First-principles data

- BaCrF4 [C2/m, #12]: r2SCAN+U elastic constant C44 25.0 GPa, elastic constant C55 29.2 GPa, elastic constant C66 16.6 GPa, elastic constant C15 18.4 GPa, elastic constant C25 -4.1 GPa, elastic constant C35 21.5 GPa
- Ca8N4S [F-43m, #216]: r2SCAN meta-GGA elastic constant C11 63.7 GPa, elastic constant C12 49.9 GPa, elastic constant C44 27.8 GPa
- Mg2ScWO6 [P1]: r2SCAN+U elastic constant C45 -0.2 GPa, elastic constant C46 -5.1 GPa, elastic constant C56 3.1 GPa
- phoenicochroite (dilead chromate oxide): r2SCAN meta-GGA elastic constant C11 88.5 GPa, elastic constant C12 33.4 GPa, elastic constant C13 20.1 GPa, elastic constant C22 78.8 GPa, elastic constant C23 17.3 GPa, elastic constant C33 68.6 GPa
- La2ScCrSe6 [P21/c, #14]: r2SCAN meta-GGA elastic constant C11 85.8 GPa, elastic constant C12 56.7 GPa, elastic constant C13 41.8 GPa, elastic constant C22 123 GPa, elastic constant C23 47.6 GPa, elastic constant C33 125 GPa
- lanthanum(III) iodide [Cmcm, #63]: r2SCAN+rVV10 elastic constant C44 6.7 GPa, elastic constant C55 20.1 GPa, elastic constant C66 10.1 GPa
- MnGeTeO6 [P312, #149]: r2SCAN+U and HSE06 elastic constant C11 318 GPa, elastic constant C12 144 GPa, elastic constant C13 69.3 GPa, elastic constant C33 161 GPa, elastic constant C44 46.2 GPa, elastic constant C15 -1.7 GPa
- Ca2SiF8 [C2/m, #12]: r2SCAN meta-GGA elastic constant C11 173 GPa, elastic constant C12 18.2 GPa, elastic constant C13 65.8 GPa, elastic constant C22 145 GPa, elastic constant C23 30.1 GPa, elastic constant C33 163 GPa
- La2CuAlS5 [Cmc21]: r2SCAN meta-GGA elastic constant C44 29.2 GPa, elastic constant C55 49.1 GPa, elastic constant C66 46.6 GPa
- Rb2PdBrCl3 [Amm2]: r2SCAN+rVV10 elastic constant C11 24.4 GPa, elastic constant C12 10.9 GPa, elastic constant C13 10.4 GPa, elastic constant C22 26.1 GPa, elastic constant C23 9.2 GPa, elastic constant C33 21.9 GPa
- Fe2Pd8Sb [C2/m, #12]: r2SCAN meta-GGA elastic constant C46 2.2 GPa
- Ca2Cr2N3 [C2/m, #12]: r2SCAN meta-GGA elastic constant C44 54.3 GPa, elastic constant C55 71.6 GPa, elastic constant C66 66.9 GPa, elastic constant C15 -21.8 GPa, elastic constant C25 4.9 GPa, elastic constant C35 1.3 GPa
- In2BiSb [I-42d, #122]: r2SCAN+rVV10 elastic constant C11 58.7 GPa, elastic constant C12 33.4 GPa, elastic constant C13 33.5 GPa, elastic constant C33 58.5 GPa, elastic constant C44 26.1 GPa, elastic constant C66 26.0 GPa
- Zr6NbZn [Fmmm, #69]: r2SCAN meta-GGA elastic constant C44 53.3 GPa, elastic constant C55 13.1 GPa, elastic constant C66 56.7 GPa
- YAl6Si18O2N30 [P1, #1]: r2SCAN meta-GGA elastic constant C45 -1.0 GPa, elastic constant C46 13.5 GPa, elastic constant C56 1.4 GPa
- SrBiSb2 [P4/mmm, #123]: r2SCAN+rVV10 elastic constant C11 61.2 GPa, elastic constant C12 40.5 GPa, elastic constant C13 47.3 GPa, elastic constant C33 66.9 GPa, elastic constant C44 25.8 GPa, elastic constant C66 7.9 GPa